Calculated properties

We ran r²SCAN+rVV10 on P63/mmc TaS2 (0001)/Pm-3m ZrRh3 (111) and found that its work of separation is 2.78 J/m², its shortest distance across is 2.37 Å and its contact potential is 1.51 eV. When Ag (001) on a C-terminated WC (0001) substrate is calculated with r²SCAN+rVV10, the work of separation is 2.80 J/m², the work of adhesion (at most twice the metal's surface energy) is 2.59 J/m², the contact angle is 0 degrees and the spacing is 1.69 Å. We ran r²SCAN+rVV10 on Cmce BaSiN2(010) on Pbca ZnAs(010) and found that its work of separation is 0.51 J/m², its shortest distance across is 3.42 Å and its interface dipole is -2.12 eV. We ran r²SCAN+rVV10 on K (110) on a TiB (210) substrate and found that its work of separation is 1.01 J/m², its work of adhesion (at most twice the metal's surface energy) is 0.26 J/m², its contact angle is 0 degrees and its spacing is 2.59 Å. We ran r²SCAN+rVV10 on P6/mmm SrAg5 (0001)/R-3c NaNO3 (0001) (remark: this method failed a lab check: work of separation) and found that its work of separation is 0.619 J/m². We ran r²SCAN+rVV10 on I-42d AgAlS2(101) on I-42d ZnSiAs2(101) and found that its work of separation is 1.05 J/m² and its shortest distance across is 2.29 Å. When Fm-3m SrF2 (110)/I4/mmm Ba2ZrO4 (001), lattice match 2 is calculated with r²SCAN+rVV10, the work of separation is 0.527 J/m², the shortest distance across is 2.67 Å and the interface dipole is 0.530 eV. When I41/a SrZnF4 (101)/I-42d CuGaSe2 (101) is calculated with r²SCAN+rVV10, the work of separation is 0.82 J/m², the shortest distance across is 1.83 Å and the interface dipole is 0.19 eV. We ran r²SCAN+rVV10 on R-3m NaHoS2 (10-14)/Fd-3m Ge (110), lattice match 2 and found that its work of separation is 0.524 J/m², its shortest distance across is 2.48 Å and its interface dipole is -0.955 eV. We ran r²SCAN+rVV10 on R-3m PtCoO2 (0001)/Pnma ScAlO3 (100) (remark: this method failed a lab check: work of separation) and found that its work of separation is 3.25 J/m². We ran r²SCAN+rVV10 on P63mc ZnO (11-20)/P63mc InN (10-10) and found that its work of separation is 1.47 J/m², its shortest distance across is 1.97 Å and its interface dipole is 0.31 eV. When R-3m LaCuO2 (11-20)/P63/mmc MoTe2 (0001), lattice match 2 is calculated with r²SCAN+rVV10, the work of separation is 0.408 J/m², the shortest distance across is 3.27 Å and the interface dipole is -0.502 eV.